Computed values

* silicon diselenide (SiSe$_2$) (space group P2$_1$/c, No. 14), Si$_\text{Se}$, Wyck. 4e, frac. coords 0.49 0.19 0.73, defect's lowest-energy growth limit: r²SCAN+rVV10 with HSE06 band edges defect formation energy with E$_F$ halfway between the VBM and CBM 2.22 eV
* ZrRhIn$_2$ (space group Cmcm, No. 63): DFT-r2SCAN imaginary part of the interband dielectric function at 3 eV 13, imaginary part of the interband dielectric function at 5 eV 8.1